compound & symmetry & system & functional & remark & energy to exchange two nearby atoms [eV] \\
\hline
In2TeSe2 & I4_1md & pair of In_Te and Te_In antisite defects, charge: 0 & r²SCAN+rVV10 & ends as another defect, in which an exchanged atom lies far from the site that it was given & 3.73 \\